{"compound": "tetragonal PbTiO3", "space_group": "P4mm", "system": "interstitial Ti, in the growth that favours it most", "method": "r2SCAN with HSE06 band edges", "energy of formation for net charge +1 with the electron chemical potential at the VBM [eV]": 3.87, "energy of formation for net charge 0 with the electron chemical potential at the VBM [eV]": 6.70}
{"compound": "Hg2SrO2Cl2", "space_group": "P2_1/c", "system": "H interstitial, in equilibrium with the competing phases the host would decompose into", "method": "r2SCAN with HSE06 band edges", "remark": "further charges may be stable", "energy of formation for net charge +1 with the electron chemical potential at the VBM [eV]": -1.03, "energy of formation for net charge -1 with the electron chemical potential at the VBM [eV]": 4.55}